Calculated properties

r2SCAN+rVV10 run on Tl2NbOCl5 in I4mm finished: unit cell volume (18 atoms) = 455.2 Å³, volume per atom = 25.29 Å³